* Mg$_{4}$Zr$_{5}$ in #139: DFT-r2SCAN number of 4d electrons per zirconium atom in filled states 3.4, Zr 4d-band center vs. E$_{F}$ (occupied states) -1.17 eV
* Sr$_{2}$ScRh$_{4}$Sn$_{3}$ in #115: DFT-r2SCAN number of 3d electrons per scandium atom in filled states 1.7, Sc 3d-band center vs. E$_{F}$ (occupied states) -2.20 eV, number of 4d electrons per rhodium atom in filled states 8.6, Rh 4d-band center vs. E$_{F}$ (occupied states) -2.35 eV, number of 5s electrons per tin atom in filled states 1.5, Sn 5s-band center vs. E$_{F}$ (occupied states) -7.91 eV